Computed values

With r²SCAN+D4, we obtain for WS4 in C2 a cell volume V (Z = 6) of 630.3 Å³ and a volume per atom of 21.01 Å³.
With PET-MAD-S 1.6 (machine-learned potential), we obtain for Ga3AlAu2Ti2 in Fmmm a cell volume V (32 atoms) of 504.0 Å³ and a volume per atom of 15.75 Å³.
With PBEsol, we obtain for Li4TeSeS4 in C2/m a cell volume V of 371.1 Å³ and a number of formula units Z of 2.
Calculations on ZnYCa in I4mm with r2SCAN yield a cell volume V of 169.5 Å³ and a number of atoms in the cell of 6.
With r²SCAN+U, we obtain for Mn3CoMgO8 in C2/m a cell volume V (Z = 2) of 279.2 Å³.
Calculations on Mn3V6Ti2Hf in Immm with PET-OMat-S (machine-learned potential) yield a cell volume V (24 atoms) of 331.9 Å³.
Calculations on GaGd3Sb3 in Cmce with PBE+U yield a cell volume V of 1625 Å³ and a number of atoms in the cell of 56.
Calculations on VCrS4 in P-6m2 with PBE+D3(BJ) yield a cell volume V of 95.65 Å³ and a number of formula units Z of 1.
Calculations on Rh3Ti2Y in P4/mmm with r²SCAN+SOC yield a cell volume V (Z = 1) of 98.84 Å³.
With r2SCAN, we obtain for Ba2Au2In in C2/c a cell volume V (20 atoms) of 612.8 Å³.
With r2SCAN, we obtain for TiSc6S8 in Fm-3m a cell volume V (Z = 4) of 1108 Å³.
With MACE-MPA-0 (machine-learned potential), we obtain for NiCoFe in Amm2 a cell volume V of 136.5 Å³, a number of atoms in the cell of 12 and a volume per atom of 11.37 Å³.